Simulation summary

Cs2MgPbCl6 (Fm-3m, #225); PET-MAD-S 1.6 (machine-learned potential); volume of the conventional unit cell (40 atoms) 1231 Å³; volume per atom 30.77 Å³
Ni2SnO5 (Cc); r2SCAN+U+rVV10; cell volume V (32 atoms) 329.6 Å³
YSc5N6 (C2/m, #12); r2SCAN; unit cell volume 286.6 Å³; number of atoms in the cell 24
half-Heusler MgCuSb (F-43m, #216); r2SCAN; unit-cell volume 236.7 Å³; number of atoms in the cell 12
Hf2Si (P-62m); rev-vdW-DF2; unit-cell volume 170.0 Å³; number of atoms in the cell 9
Ti3Co2NiGe3 (Amm2, #38); PBE; volume of the conventional unit cell (Z = 2) 249.7 Å³
PdPt3In4 (Im-3m, #229); r2SCAN-L; unit cell volume (16 atoms) 288.4 Å³
SmPd2Al3 (P6/mmm); revTPSS; cell volume 105.5 Å³; number of formula units Z 1